PBEsol run on Sn3Ti3N8 (P-6) (remark: doubtful) finished: volume of the conventional unit cell (Z = 1) = 212.5 Å³
r2SCAN run on In4AuAg (Ama2) finished: conventional cell volume (Z = 8) = 1108 Å³